When an ultrathin sheet of silicon disulfide (SiS2) in No. 137 (thickness of 2 layers) is calculated with r2SCAN+D3(BJ), the cleavage energy Ecl is 0.31 J/m².
We ran rVV10 on an ultrathin sheet of 1T-tantalum(IV) sulfide (thickness of 3 layers) and found that its cleavage energy Ecl is 0.49 J/m².
When an ultrathin sheet of tetradymite Bi2Te2S (thickness of 2 layers) is calculated with PBE+D3(BJ), the cleavage energy Ecl is 0.43 J/m².
We ran rev-vdW-DF2 on an ultrathin sheet of CdTeMoO6 in No. 113 (thickness of 2 layers) and found that its cleavage energy Ecl is 0.45 J/m².
We ran r2SCAN+D3(BJ) on an ultrathin sheet of WMoReS6 in No. 8 (thickness of 2 layers) and found that its cleavage energy Ecl is 0.49 J/m².
When an ultrathin sheet of LaScTe3 in No. 156 (1 ML) is calculated with PET-MAD-S 1.6+D3(BJ) (machine-learned potential), the cleavage energy Ecl is 0.26 J/m².
When an ultrathin sheet of NbWN2I2 in No. 8 (thickness of 2 layers) is calculated with PBE+D3(BJ), the cleavage energy Ecl is 0.75 J/m².
We ran PET-OMat-S+D3(BJ) (machine-learned potential) on an ultrathin sheet of bismuth(III) telluride (Bi2Te3) in No. 166 (thickness of 3 layers) and found that its cleavage energy Ecl is 0.41 J/m².
When an ultrathin sheet of Hf3S2Se2Te2 in No. 12 (1 ML) is calculated with PBE+D3(BJ), the cleavage energy Ecl is 0.38 J/m².
When a sheet of GeSb2Se2Te2 in R3m (1 layer) is calculated with LDA, the cleavage energy Ecl is 0.41 J/m².
We ran LDA on an ultrathin sheet of SnBiInTe4 in No. 160 (thickness of 2 layers) and found that its cleavage energy Ecl is 0.38 J/m².
When an ultrathin sheet of CaH2O2 in No. 164 (thickness of 4 layers) is calculated with MACE-MPA-0+D3(BJ) (machine-learned potential), the cleavage energy Ecl is 0.42 J/m².
When a sheet of BiInSe2Te in R3m (1 layer) is calculated with optB86b-vdW, the cleavage energy Ecl is 0.36 J/m².
We ran PET-OMAD-S+D3(BJ) (machine-learned potential) on an ultrathin sheet of Bi2In2As3Br3 in No. 8 (thickness of 3 layers) and found that its cleavage energy Ecl is 0.58 J/m².
We ran PBE+D3(BJ) on an ultrathin sheet of 2H-WSSe in No. 186 (thickness of 2 layers) and found that its cleavage energy Ecl is 0.64 J/m².
When an ultrathin sheet of ordered Sn0.5Ge0.5Se in No. 11 (1 ML) is calculated with rev-vdW-DF2 (remark: doubtful), the cleavage energy Ecl is 0.45 J/m².